Simulation summary

With HSE06, we obtain for Mn4CoPtNi4 (P4/m, No. 83) (+2% biaxial strain in the (001) plane) (remark: not the ground state) a net magnetization of 2.1 μB/atom.

Calculations on K6EuI8 (Fm-3m) with r²SCAN+rVV10 yield a NN Eu–I separation of 3.26 Å and a NN K–I separation of 3.49 Å.

Calculations on Be on B's site in LaGeBO5 (P31) (in the growth that favours it most) with r²SCAN with HSE06 band edges yield a formation energy E_f of the defect with charge +1 for a Fermi level at the top of the valence band of 0.63 eV, a formation energy E_f of the defect with charge 0 for a Fermi level at the top of the valence band of 1.11 eV and a formation energy E_f of the defect with charge -1 for a Fermi level at the top of the valence band of 2.72 eV.

With r2SCAN, we obtain for Sr3FeRhO6 (R-3c, No. 167) a ρ of 5.90 g/cm^3, an energy relative to competing phases of -15 meV per atom and a cohesive energy of 5.30 eV per atom.

Calculations on Nb2PtGa (Pmmm, No. 47) with r2SCAN yield an EFG tensor eigenvalue Vzz for Nb of 3.59 ×10²¹ V/m², an asymmetry parameter η of the Nb EFG tensor of 0.07, a magnitude of CQ(Nb) of 27.8 MHz, a highest NQR transition frequency for Nb of 4.63 MHz, an EFG tensor eigenvalue Vzz for Ga of -7.40 ×10²¹ V/m² and an asymmetry parameter η of the Ga EFG tensor of 0.26.

Calculations on RbCaSbBr6 (P312, No. 149) with r²SCAN+rVV10 yield an average volume per atom of 37 Å³/atom.

Calculations on Mg2PdAl (P6_3/mmc, No. 194) with MS-PBEl yield a density of states within about 0.2 eV of the Fermi energy of 0.314 states/eV per atom.

Calculations on CsPtF6 (R-3m, No. 166) with r2SCAN yield an absolute value of the spin moment μS at the Pt site (SOC included) of 0.21 μB and a net spin moment μS from a spin-orbit calculation of 0.53 μB per formula unit.